## hexagonal BaZnAl (space group P-6m2, no. 187)
DFT (r2SCAN) results
states at the Fermi level per eV per atom of its element (Ba 5d): 0.66
states at the Fermi level per eV per atom of its element (Zn 3d): 0.014
states at the Fermi level per eV per atom of its element (Al 3p): 1.11